DFT (PBEsol) gives Ge2Sb2Te5 (space group Cm) a conventional cell volume (18 atoms) of 538.4 Å³. MACE-MPA-0 (machine-learned potential) gives CrRh2 (space group P63/mmc) a cell volume of 81.53 Å³ and a number of formula units Z of 2.